Q: What does r²SCAN give for CrB-type NiB (uniaxial [010] strain of -1.5%)?
A: The lowest Γ-point phonon frequency excluding acoustic modes (imaginary reported as negative) is 209.5 cm-1.

Q: What does r²SCAN give for BaGa$_{2}$Te$_{4}$ (P4/nbm)?
A: The lowest Γ-point phonon frequency excluding acoustic modes (imaginary reported as negative) is 31.29 cm-1, the Tr(κ$_{L}$)/3 at 300 K is 1.742 W/m·K, the lattice thermal conductivity perpendicular to the c axis at 300 K is 1.234 W/m·K, the κ$_{L}$ along the c axis at 300 K is 2.760 W/m·K and the κ$_{l}$,avg (300 K, no isotope scattering) is 1.768 W/m·K.

Task: estimate the HSE06+D3 result for C$_{8}$O$_{4}$Te$_{2}$ (Pnnm) (biaxial ε$_{∥}$ = +1%, (001) plane).
Answer: lowest Γ-point phonon frequency excluding acoustic modes (imaginary reported as negative) 24.67 cm-1

Task: estimate the MACE-MPA-0 (machine-learned potential) result for BaIrRhP$_{2}$ (I$\bar{4}$m2).
Answer: lowest Γ-point phonon frequency excluding acoustic modes (imaginary reported as negative) 54.49 cm-1

Q: What does r²SCAN give for Hf$_{3}$Ga$_{5}$ (Pmmm)?
A: The lowest Γ-point phonon frequency excluding acoustic modes (imaginary reported as negative) is 85.35 cm-1.

Q: What does PET-OMat-S (machine-learned potential) give for Sc$_{2}$Co$_{3}$Ga (R$\bar{3}$m) (uniaxial [1$\bar{1}$00] strain of -1%)?
A: The lowest Γ-point phonon frequency excluding acoustic modes (imaginary reported as negative) is 102.3 cm-1.

Task: estimate the GGA-PBEsol result for Mn$_{2}$Ru$_{3}$Pt$_{2}$Ni$_{3}$ (P4/mmm).
Answer: lowest Γ-point phonon frequency excluding acoustic modes (imaginary reported as negative) 59.80 cm-1

Q: What does r²SCAN give for ScCu4In (F-43m) (+2.4% uniaxial strain along [001])?
A: The lowest Γ-point phonon frequency excluding acoustic modes (imaginary reported as negative) is 105.3 cm-1.